With r2SCAN, we obtain for Ca2GdRuO6 in Pc a mean Gd spin magnetic moment including the spin polarization it induces of 7 μB and a mean Ru spin magnetic moment including the spin polarization it induces of 3 μB. With r²SCAN+U, we obtain for tetragonal cesium potassium manganese fluoride Cs₂KMnF₆ in I4/mmm, #139 a mean Mn spin magnetic moment including the spin polarization it induces of 4 μB. Calculations on cubic rubidium actinium osmium oxide Rb₂AcOsO₆ in Fm3̄m, #225 with r2SCAN yield a mean Os spin magnetic moment including the spin polarization it induces of 0.96 μB. With r2SCAN, we obtain for trigonal scandium iridium oxide ScIr₂O₆ in P3̄1m, #162 a mean Ir spin magnetic moment including the spin polarization it induces of 1.36 μB. With r²SCAN+U, we obtain for tetragonal dysprosium molybdenum oxide Dy₂Mo₂O₇ in I4₁/a, #88 a mean Mo spin magnetic moment including the spin polarization it induces of 2 μB. Calculations on MgAlF6 in Fm-3m with r2SCAN yield a mean F spin magnetic moment including the spin polarization it induces of 0.17 μB. Calculations on cubic lithium barium osmium oxide LiBa₂OsO₆ in Fm3̄m, #225 with r2SCAN yield a mean Os spin magnetic moment including the spin polarization it induces of 0.97 μB. With r2SCAN, we obtain for Na2AgMgF6 in P21/c a mean Ag spin magnetic moment including the spin polarization it induces of 1 μB. Calculations on TiBr2 in P-3m1 with r²SCAN+U+rVV10 yield a mean Ti spin magnetic moment including the spin polarization it induces of 2 μB. With r²SCAN+U+rVV10, we obtain for triclinic rubidium copper thorium chloride RbCu₂ThCl₈ in P1̄, #2 a mean Cu spin magnetic moment including the spin polarization it induces of 0.50 μB. With r2SCAN, we obtain for orthorhombic Zr-Ti-Ga compound Zr₂TiGa₂ in Immm, #71 a mean Zr spin magnetic moment including the spin polarization it induces of 0.50 μB and a mean Ti spin magnetic moment including the spin polarization it induces of 0.98 μB. With r²SCAN+rVV10, we obtain for KGdTeSe in R3m a mean Gd spin magnetic moment including the spin polarization it induces of 7 μB. With r²SCAN+rVV10, we obtain for trigonal NaMn(SCN)₃·3H₂O in P3̄, #147 a mean Mn spin magnetic moment including the spin polarization it induces of 5 μB. With r²SCAN+U, we obtain for La2CoTiO6 in P21/c a mean Co spin magnetic moment including the spin polarization it induces of 3 μB. Calculations on cubic palladium vanadium selenide Pd₃VSe₄ in P4̄3m, #215 with r2SCAN yield a mean V spin magnetic moment including the spin polarization it induces of 0.86 μB. Calculations on monoclinic lanthanum scandium titanium sulfide La₂ScTiS₆ in P2₁/c, #14 with r2SCAN yield a mean Ti spin magnetic moment including the spin polarization it induces of 1 μB. Calculations on Cu2TcBr6 in R-3 with r²SCAN+rVV10 yield a mean Tc spin magnetic moment including the spin polarization it induces of 3 μB. Calculations on tetragonal barium praseodymium copper oxide BaPr₂CuO₅ in P4/mbm, #127 with r²SCAN+U yield a mean Cu spin magnetic moment including the spin polarization it induces of 1 μB. With r²SCAN+U+rVV10, we obtain for Ca2MnSnCl8 in P2/m a mean Mn spin magnetic moment including the spin polarization it induces of 5 μB. Calculations on tetragonal magnesium osmium oxide MgOs₂O₆ in P4₂/mnm, #136 with r2SCAN (remark: With all its spins parallel, the crystal lies 145 meV per spin above this order in r2SCAN, which is far less than in the model. So its spins don't follow the model, and none of these values can be relied on) yield a mean Os spin magnetic moment including the spin polarization it induces of 2 μB. Calculations on LaCrTiO6 in P-31c with r²SCAN+U yield a mean Cr spin magnetic moment including the spin polarization it induces of 1 μB. With r2SCAN, we obtain for orthorhombic cobalt silicide CoSi in Pnma, #62 (remark: With all its spins parallel, the crystal lies 31 meV per spin above this order in r2SCAN, which is far less than in the model. So its spins don't follow the model, and none of these values can be relied on) a mean Co spin magnetic moment including the spin polarization it induces of 0.50 μB. Calculations on rhombohedral NiTeF₆ in R3̄, #148 with r²SCAN+U yield a mean Ni spin magnetic moment including the spin polarization it induces of 2 μB. Calculations on LaCr4N4 in I4/m with r2SCAN yield a mean Cr spin magnetic moment including the spin polarization it induces of 2.4 μB. Calculations on PbEu(OH)2Br2 in Cm with r²SCAN+U yield a mean Eu spin magnetic moment including the spin polarization it induces of 6.99 μB. With r2SCAN, we obtain for triclinic rubidium silver iridium chloride RbAg₂IrCl₈ in P1̄, #2 a mean Ir spin magnetic moment including the spin polarization it induces of 1.92 μB. Calculations on Zn2CoF6 in C2/c with r²SCAN+U yield a mean Co spin magnetic moment including the spin polarization it induces of 3 μB. Calculations on monoclinic actinium rhodium fluoride AcRhF₇ in P2₁, #4 with r2SCAN yield a mean Rh spin magnetic moment including the spin polarization it induces of 1 μB. With r2SCAN, we obtain for Ti2MnCo3 in P63/mmc a mean Mn spin magnetic moment including the spin polarization it induces of 1.71 μB and a mean Co spin magnetic moment including the spin polarization it induces of 0.82 μB. With r²SCAN+U, we obtain for NaTiSi2O6 in P-1 a mean Ti spin magnetic moment including the spin polarization it induces of 1 μB. Calculations on tetragonal iron indium oxide FeInO in P4/mmm, #123 with r2SCAN (remark: With all its spins parallel, the crystal lies 21 meV per spin above this order in r2SCAN+rVV10, which is far more than in the model. So its spins don't follow the model, and none of these values can be relied on) yield a mean Fe spin magnetic moment including the spin polarization it induces of 3.75 μB. Calculations on triclinic C₈H₁₆CuN₈Pt in P1̄, #2 with r²SCAN+rVV10 yield a mean Cu spin magnetic moment including the spin polarization it induces of 1 μB.